Calculated properties

Calculations on a missing Se atom in tetragonal As2 Cu1 Ga3 Se2 (P-4m2, #115) (under the most favorable growth conditions for the defect) with r2SCAN with HSE06 band edges yield a formation energy in the -1 charge state with the Fermi level at the valence band maximum of 3.22 eV and a formation energy in the -2 charge state with the Fermi level at the valence band maximum of 3.44 eV.
Calculations on tetragonal La5 N1 Sn2 Te1 (P4/mmm, #123) with r2SCAN+rVV10 yield a La 5d PDOS at E$_{F}$ (states/eV/La atom) of 1.23, a La 4f PDOS at E$_{F}$ (states/eV/La atom) of 0.13, a Sn 5s PDOS at E$_{F}$ (states/eV/Sn atom) of 0.007, a Sn 5p PDOS at E$_{F}$ (states/eV/Sn atom) of 0.27, a N 2p PDOS at E$_{F}$ (states/eV/N atom) of 0.043 and a Te 5s PDOS at E$_{F}$ (states/eV/Te atom) of 0.001.
With r2SCAN+rVV10, we obtain for R-3m CaCN2(01-12) on R-3m KDyS2(10-11) a W$_{sep}$ of 0.44 J/m^2, a shortest nearest-neighbour distance across the interface of 2.39 angstrom and a potential step due to the interface dipole of 0.17 eV.
With r2SCAN meta-GGA, we obtain for Ni6SnTe2 (I4mm) an atomic volume of 15 Å³/atom.
Calculations on tetragonal Ni2 Pt1 Ru1 (P4/mmm, #123) with r2SCAN meta-GGA yield a Ni 3d PDOS at E$_{F}$ (states/eV/Ni atom) of 0.71, a Ru 4d PDOS at E$_{F}$ (states/eV/Ru atom) of 1.04 and a Pt 5d PDOS at E$_{F}$ (states/eV/Pt atom) of 0.41.
With HSE06 + SOC, we obtain for electron transport in tetragonal F6 Li2 Pt1 (P4$_{2}$/mnm, #136) a thermoelectric power (TEP) at room temperature with doping of 1e+18 per cubic centimetre of -779 μV/K, a thermoelectric power (TEP) at room temperature with doping of 1e+19 per cubic centimetre of -581 μV/K, a thermoelectric power (TEP) at room temperature with doping of 1e+20 per cubic centimetre of -382 μV/K and a thermoelectric power (TEP) at room temperature with doping of 1e+21 per cubic centimetre of -182 μV/K.
With r2SCAN meta-GGA, we obtain for orthorhombic Ba1 Mg1 Pd2 (Pmmn, #59) an electric field gradient V$_{zz}$ at Ba of -9.51 ×10²¹ V/m², an electric field gradient asymmetry η at the barium nucleus of 0.62, an absolute value of eQV_zz/h at the barium nucleus of 54.3 MHz, a highest ν$_{NQR}$(Ba) of 28.8 MHz, an electric field gradient V$_{zz}$ at Mg of 1.99 ×10²¹ V/m² and an electric field gradient asymmetry η at the magnesium nucleus of 0.21.
Calculations on Co5Al7 (Amm2) with r2SCAN meta-GGA yield a magnetic moment of 0.3 μB/atom.
With r2SCAN+rVV10, we obtain for monoclinic Se4 Sn5 (P2$_{1}$/c, #14) a m$_{e}$* along b of 0.25 m₀, a conduction-band effective mass at 8° from [101] of 0.30 m₀ and a conduction-band effective mass at 20° from [10−1] of 1.2 m₀.
With rev-vdW-DF2, we obtain for 4Hb-TaS2 (P63/mmc) a mass density of 7.15 g cm⁻³, an energy above the convex hull of competing phases of -6 meV per atom and a total DOS at the Fermi energy of 0.53 per eV per atom. When TaS2 (hexagonal) is measured, the density is 6.86 g/cm³ (298 K).
Calculations on cristobalite-like BPO$_{4}$ (at the r2SCAN geometry) with G0W0@r2SCAN yield a calculated lowest direct bandgap of 11.50 eV.
With r2SCAN+U, we obtain for the (100) surface of NiMnO2F2 (P2/c) (ending in half a plane of F over half a plane of Ni, half a plane of F and O) a displacement of surface fluorine atoms away from the middle of the slab of -0.11 angstrom.
Calculations on KLaHg2Cl8 (P-1) with r2SCAN+rVV10 yield a calculated lowest direct bandgap of 3.18 eV and a calculated band gap including spin-orbit coupling of 3.08 eV.
Calculations on orthorhombic Al2 Sc1 Zn1 (Cmcm, #63) with r2SCAN meta-GGA yield a CIELAB lightness L* of 81, an a* (CIELAB colour) of -1, a b* (CIELAB color) of 5 and a chroma C* of 5.
With PBE0, we obtain for Hf on La's site next to Hf on La's site in hexagonal La2O3 (P-3m1) an ε(+2/0) − E$_{v}$ of 5.01 eV.
Calculations on tetragonal Ru3 Y4 Zn1 (P4/mmm, #123) with r2SCAN meta-GGA yield a superconducting transition temperature for μ* = 0.10 of 0.00 K and a superconducting transition temperature for μ* = 0.16 of 0.00 K.
Calculations on LaCoRu2B2 (Cmmm) with r2SCAN meta-GGA yield a G of 103 GPa, an elastic modulus of 265 GPa, a transverse contraction ratio of 0.28, a mass density of 9.07 g cm⁻³, an inverse volume compressibility of 204 GPa and a Ranganathan–Ostoja-Starzewski anisotropy index of 0.11.
With SevenNet-0 (machine-learned potential), we obtain for trigonal Al2 As1 Ga2 Sb3 (P3m1, #156) a lowest Γ-point phonon frequency excluding acoustic modes (imaginary reported as negative) of 37.57 cm^-1.
Calculations on orthorhombic Ba1 La1 Ni1 Te3 (Cmcm, #63) with r2SCAN+rVV10 yield a mean energy of the filled nickel 3d states measured from the valence band edge of -1.65 eV, a Te 5s orbital occupancy per atom of 1.7, a mean energy of the filled tellurium 5s states measured from the valence band edge of -10.99 eV, a Te 5p orbital occupancy per atom of 4.8 and a mean energy of the filled tellurium 5p states measured from the valence band edge of -2.70 eV.
With r2SCAN+rVV10 with HSE06 band edges, we obtain for O substituting for F in monoclinic C$_{16}$H$_{8}$F$_{4}$N$_{2}$S$_{2}$ (P2$_{1}$/c, #14) (4e site (0.17, 0.05, 0.11)) a number of unpaired electrons (q = 0) of 1 and a number of unpaired electrons (q = -1) of 0.00.
Calculations on interstitial H in Pb2O3 (P21/c) (in equilibrium with the phases into which the crystal would decompose) with r2SCAN with HSE06 band edges (remark: further charges may be stable) yield a defect formation energy E^f for a mid-gap Fermi level of 0.45 eV.
Calculations on a neutral missing Tl atom in rhombohedral Cl3 Sn1 Tl1 (R3c, #161) (supercell of 30 atoms) with HSE06 hybrid DFT (remark: doubtful) yield a net spin magnetization integrated over the cell of 0.500 Bohr magnetons and a largest atomic spin magnetic moment of 0.146 Bohr magnetons.
With r2SCAN meta-GGA, we obtain for monoclinic Al1 Ni1 Y4 (P2$_{1}$/m, #11) a density of states at the Fermi level of 0.80 per eV per atom.
Calculations on hexagonal C1 Co1 N2 (P6$_{3}$/mmc, #194) with r2SCAN meta-GGA yield a ΔE$_{hull}$ of 109 meV per atom, a cohesive energy of the solid of 5.38 eV atom⁻¹ and a mass density of 4.04 g cm⁻³.
Calculations on O substituting for I in α-ZrI$_{2}$ (lattice site 2e (0.95, 0.25, 0.65), growth environment where the defect forms most readily) with r2SCAN+rVV10 with HSE06 band edges (remark: further charges may be stable) yield a defect formation energy E^f for a mid-gap Fermi level of 1.17 eV.
With r2SCAN+U, we obtain for tetragonal K2 Ni1 O2 (I4/mmm, #139) a G of 16.3 GPa, an elastic modulus of 42.3 GPa, a transverse contraction ratio of 0.29, a mass density of 2.85 g cm⁻³, an inverse volume compressibility of 32.9 GPa and a Ranganathan–Ostoja-Starzewski anisotropy index of 0.87.
Calculations on hexagonal Bi2 Mn3 Sb1 (P6$_{3}$/mmc, #194) with r2SCAN meta-GGA yield an atomic volume of 23 Å³/atom.
Calculations on trigonal Cl2 S1 Sr2 (P-3m1, #164) with PET-OMat-S+D3(BJ) (machine-learned potential) yield an E$_{f}$ of -2.6 eV atom⁻¹.
Calculations on Mn5In2Al (I4/mmm) with MACE-MPA-0 (machine-learned potential) (remark: doubtful: it relaxed to a cell whose proportions differ from the given one's by over 8%) yield an E$_{f}$ of 0.1 eV atom⁻¹.
With HSE06 hybrid DFT, we obtain for trigonal Cu1 Li14 Mn1 O9 (P3, #143) (ε$_{biax}$ = +1% in the (0001) plane) (remark: doubtful) a calculated energy gap of 0.3 eV.
With r2SCAN+rVV10, we obtain for glassy Al$_{2}$O$_{3}$–Ta$_{2}$O$_{5}$–ZrO$_{2}$–SiO$_{2}$ (32.5 mol% Al$_{2}$O$_{3}$, 30.1 mol% Ta$_{2}$O$_{5}$, 29.3 mol% ZrO$_{2}$, 8.1 mol% SiO$_{2}$) (remark: a learned potential made the glass) a harmonic heat capacity at 100 K of 0.154 J/g·K, a harmonic heat capacity at 150 K of 0.240 J/g·K, a harmonic heat capacity at 200 K of 0.311 J/g·K, a harmonic heat capacity at 250 K of 0.366 J/g·K, a harmonic heat capacity at room temperature of 0.409 J/g·K and a harmonic heat capacity at 400 K of 0.467 J/g·K.
With OFR2, we obtain for ThCr2Si2-type BaPd$_{2}$As$_{2}$ an atomic volume of 21 Å³/atom.